DFT (PBEsol) predicts that O7TaY3 in Cmcm, No. 63 (remark: doubtful) has a mean electron effective mass of 0.96 m_e.
DFT (r2SCAN) gives Bi3O5 in C2/m, No. 12 an interband ε2 (0.5 eV) of 0.00, an interband ε2 (0.75 eV) of 0.00, an interband ε2 (1 eV) of 0.00, an interband ε2 (1.25 eV) of 0.05, an interband ε2 (1.5 eV) of 0.56 and an interband ε2 (2 eV) of 0.75.
HSE06+SOC predicts that p-type transport in Se3SiTl2 in P-1, No. 2 has a highest power factor over relaxation time (with a coefficient of at least 100 microvolt per K, 300 K) of 10 ×10¹⁰ W/(m K² s).
DFT (PBEsol) predicts that W incorporated on the vanadium sublattice in MgO3V in Cmcm, No. 63 (1 in 8) has a substitution energy of 3.0 eV.
r2SCAN+U and HSE06 predicts that CoNiO7P2 in C2, No. 5 has a highest polar longitudinal frequency of 1240 cm-1.
r2SCAN+U gives Co2O8SrV2 in I4_1cd, No. 110 an energy above hull of 0.0 meV/atom and a density of 4.55 g/cm³.
r2SCAN+U gives Cr2O5Ti in Cmcm, No. 63 a Curie temperature of 87 K, a mean field temperature of 132 K, a Curie Weiss temperature of 132 K, a magnon bandwidth of 42 meV, a spin wave stiffness of 39 meV Å² and an exchange stiffness of 1.0 pJ/m.
DFT (r2SCAN) gives Ag2AlBa6 in Immm, No. 71 a formation energy of -0.2 eV/atom.